Calculated properties

r²SCAN+U gives MnO₆PdTe in P3̄1c a unit cell volume (Z = 2) of 209.9 Å³.
DFT-LDA predicts that Al₂Cu₂SeTe₃ in C2 has a unit cell volume of 403.0 Å³, a number of formula units Z of 2 and a volume per atom of 25.19 Å³.
DFT-LDA predicts that ScAlO3 in P63/mmc has a unit cell volume (10 atoms) of 100.2 Å³.
DFT (r2SCAN) gives MgCo3Zn2 in P6/mmm a unit cell volume of 157.8 Å³ and a number of formula units Z of 2.
DFT (r2SCAN) gives CrTa in P6₃/mmc a unit cell volume (24 atoms) of 360.0 Å³.
DFT (PBE) predicts that 10H-SZn has a unit cell volume (20 atoms) of 403.4 Å³.
DFT (PBE) predicts that BiGaPt₆ in P4/mmm has a unit cell volume (Z = 1) of 133.8 Å³.
r²SCAN+rVV10 gives AsFe₂Se₃ in C2/m a unit cell volume of 390.7 Å³, a number of formula units Z of 4 and a volume per atom of 16.28 Å³.
DFT (PBEsol) gives F₄S₃SeZn₄ in P1 a unit cell volume (12 atoms) of 242.0 Å³.
PET-MAD-S 1.6+D3(BJ) (machine-learned potential) gives Sc2Se3 in P-3m1 a unit cell volume of 120.8 Å³, a number of formula units Z of 1 and a volume per atom of 24.16 Å³.
DFT (r2SCAN) gives Cu5NiSn2 in R3m a unit cell volume (hexagonal axes, Z = 3) of 329.7 Å³.
DFT (PBEsol) gives CoNb in Pmma a unit cell volume (Z = 2) of 54.46 Å³.
r²SCAN+rVV10 predicts that Au₂BaO₂₈S₈ in P1̄ has a unit cell volume (Z = 1) of 568.6 Å³ and a volume per atom of 14.58 Å³.
PET-OMAD-S (machine-learned potential) predicts that AsInS₃Se in P1 has a unit cell volume of 155.1 Å³, a number of formula units Z of 1 and a volume per atom of 25.86 Å³.
DFT (r2SCAN) gives AuMnRh in P4/nmm a unit cell volume (Z = 2) of 92.62 Å³.
BEEF-vdW gives Hf2TiTe6 in C2/m a unit cell volume (18 atoms) of 559.9 Å³ and a volume per atom of 31.11 Å³.
DFT (PBEsol) gives AgTaZr in P4/nmm a unit cell volume of 111.8 Å³ and a number of formula units Z of 2.
hybrid DFT (HSE06) predicts that InLi₂S₄Sc in P222₁ has a unit cell volume (16 atoms) of 365.7 Å³.
DFT (PBEsol) gives MgSeTe₂Zn₂ in Imm2 a unit cell volume (12 atoms) of 330.1 Å³.
r²SCAN+rVV10 predicts that nordenskiöldine (B₂CaO₆Sn) has a unit cell volume (hexagonal axes) of 327.0 Å³, a number of formula units Z of 3 and a volume per atom of 10.90 Å³.
DFT (PBEsol) predicts that SiGe in C2/c has a unit cell volume of 343.1 Å³ and a number of formula units Z of 8.
DFT (PBEsol) predicts that CoFe₄ in Fmmm has a unit cell volume of 218.1 Å³, a number of atoms in the cell of 20 and a volume per atom of 10.91 Å³.
DFT (PBEsol) predicts that AgTi₃ in I4/mmm has a unit cell volume of 131.5 Å³, a number of atoms in the cell of 8 and a volume per atom of 16.44 Å³.
MACE-MPA-0 (machine-learned potential) predicts that GeHfO₄ in Pmn2₁ has a unit cell volume of 134.3 Å³, a number of atoms in the cell of 12 and a volume per atom of 11.19 Å³.
PET-OMAD-S (machine-learned potential) predicts that Ga₂HgSc₃ in P4/mmm has a unit cell volume (Z = 1) of 114.2 Å³ and a volume per atom of 19.03 Å³.
SevenNet-l3i5 (machine-learned potential) gives CuO₂Sc in R3m a unit cell volume (hexagonal axes, 12 atoms) of 155.7 Å³.
DFT (r2SCAN) predicts that BaFeO₆S in P312 has a unit cell volume (Z = 1) of 113.1 Å³.
DFT (r2SCAN) predicts that SrPd2Pb2 in C2/m has a unit cell volume of 256.5 Å³ and a number of formula units Z of 2.
DFT (PBEsol) predicts that L12 Pt3Ga in Pm-3m has a unit cell volume (4 atoms) of 58.86 Å³.
SCAN gives CN₅Na₃ in Pm3̄m a unit cell volume of 361.5 Å³ and a number of formula units Z of 3.
DFT (r2SCAN) predicts that LiRuGe4 in I4/mcm has a unit cell volume of 380.4 Å³ and a number of formula units Z of 4.
r²SCAN+rVV10 gives CdNbO3Cl in Pnma a unit cell volume of 392.6 Å³ and a number of atoms in the cell of 24.